Formula  Space group  Case  Functional  Result
AgSn3Zr5  P6_3/mcm  -  r2SCAN meta-GGA  absorption cross section per unit volume of a small sphere in water from 400 to 700 nm 16 μm²/μm³; absorption cross section per unit volume of a small sphere in water from 700 to 1350 nm 5.5 μm²/μm³
Ruddlesden-Popper Sr2SnO4  I4/mmm  N on O's site, site 4c at 0 0.5 0  HSE06 hybrid DFT  triple donor level (3+/2+) above E_v 0.80 eV; triple donor level (3+/2+) below E_c 3.71 eV; double donor level (2+/+) above E_v 1.62 eV; double donor level (2+/+) below E_c 2.89 eV; donor level (+/0) above E_v 1.70 eV; donor level (+/0) below E_c 2.81 eV